First-principles data

* Nd₂MnRePb₂ in P4̄m2: PBEsol conventional cell volume 145.1 Å³, number of formula units Z 1
* MgO: LDA conventional cell volume 73.09 Å³, number of formula units Z 4
* YHI in R3̄m: r2SCAN+rVV10 conventional cell volume (hexagonal axes, Z = 6) 417.4 Å³
* BaIr2O6 in P-31m: LAK conventional cell volume 139.2 Å³, number of atoms in the cell 9
* RuRh2Zn in I-4m2: HSE06 conventional cell volume 107.5 Å³, number of formula units Z 2, volume per atom 13.43 Å³
* AcBi₂NiNpO₉ in P2₁: r2SCAN+U conventional cell volume (Z = 2) 417.2 Å³
* TiMo in Pm-3m: PBEsol conventional cell volume 30.56 Å³, number of atoms in the cell 2
* Ga₆P₅As in C222: r2SCAN conventional cell volume 494.7 Å³, number of atoms in the cell 24, volume per atom 20.61 Å³
* TiCoAl₂ in I4/mmm: PBE conventional cell volume 111.5 Å³, number of formula units Z 2
* MgCd₂MnS₄ in Pm: PBEsol conventional cell volume 185.8 Å³, number of atoms in the cell 8
* CuAlP₂Se₆ in R3: r2SCAN conventional cell volume (hexagonal axes, Z = 3) 727.8 Å³, volume per atom 24.26 Å³
* Ga₄As in P4̄3m: rev-vdW-DF2 conventional cell volume 110.5 Å³, number of atoms in the cell 5